formula  symmetry  method  result
InS  I4/mcm, no. 140  r²SCAN  cell volume (Z = 8) 410.1 Å³
BaPtO3  P6_3/mmc, no. 194  GGA-PBE  cell volume (Z = 2) 157.7 Å³
Se7S  Cm, no. 8  PBE+D3(BJ)  cell volume 364.7 Å³; number of atoms in the cell 16; volume per atom 22.80 Å³
Ti2CO  R-3m, no. 166  r2SCAN+rVV10  cell volume (hexagonal axes) 119.0 Å³; number of atoms in the cell 12; volume per atom 9.920 Å³
Ta2VN3  P-6, no. 174  GGA-PBEsol  cell volume 62.94 Å³; number of atoms in the cell 6
CrSb2S4Br  C2/m  r2SCAN+rVV10  cell volume 365.4 Å³; number of atoms in the cell 16
cubic GeTe  Fm-3m, no. 225  MACE-MPA-0 (machine-learned potential)  cell volume (Z = 4) 217.0 Å³
Ag2ScGaSSe3  P1  GGA-PBEsol  cell volume 195.8 Å³; number of formula units Z 1
CuAl3  P4/nmm, no. 129  PET-OMat-S (machine-learned potential)  cell volume 119.2 Å³; number of formula units Z 2
WP4  C2/c  TM  cell volume 318.7 Å³; number of atoms in the cell 20
HfGeO4  I41/a  AM05  cell volume 246.5 Å³; number of formula units Z 4
Fr5SbTe4  Cm, no. 8  r2SCAN+D4  cell volume (20 atoms) 1368 Å³
LuGe2TaO6  P4/mmm  MACE-MPA-0 (machine-learned potential)  cell volume 140.9 Å³; number of atoms in the cell 10
Ba7Bi3N2  I4/mmm  r²SCAN  cell volume (24 atoms) 871.2 Å³
SrCuAs  P6_3/mmc, no. 194  r²SCAN  cell volume (6 atoms) 133.9 Å³
ZnB2O4  R-3  HSE  cell volume (hexagonal axes) 1060 Å³; number of formula units Z 18; volume per atom 8.410 Å³